First-principles data

[DFT-r2SCAN] LiMgTeI (P3m1): unit cell volume = 123.1 Å³, number of atoms in the cell = 4
[DFT-PBEsol] fcc Ca (Fm-3m): unit cell volume (4 atoms) = 162.3 Å³, volume per atom = 40.57 Å³
[DFT-r2SCAN] CaSc4S6 (Cmcm): volume of the unit cell = 865.0 Å³, number of atoms in the cell = 44, volume per atom = 19.66 Å³
[DFT-PBEsol] TiCo3Zn2 (P4/mmm): unit cell volume = 69.97 Å³, number of formula units Z = 1
[DFT-r2SCAN] LaMgPd2Ge2 (P-3m1): volume of the conventional unit cell = 116.9 Å³, number of formula units Z = 1
[DFT-PBEsol] brookite TiO2 (Pbca): cell volume V (Z = 8) = 256.0 Å³
[DFT-r2SCAN] Rb2LiBiF6 (Fm-3m): cell volume V (40 atoms) = 650.4 Å³, volume per atom = 16.26 Å³
[AM05] Ca2MgSe3 (Immm): cell volume V = 286.3 Å³, number of atoms in the cell = 12
[DFT-PBE] Na2CoGaO4 (P-3m1): volume of the conventional unit cell = 81.86 Å³, number of formula units Z = 1
[DFT (LDA)] Sr2TiNbO6 (P4/mmm): unit-cell volume (Z = 1) = 121.4 Å³
[PET-MAD-S 1.6 (machine-learned potential)] GeSi6C (Amm2): unit cell volume (Z = 2) = 281.8 Å³
[N12] Sc3N2 (R-3m): cell volume V (hexagonal axes) = 207.0 Å³, number of atoms in the cell = 15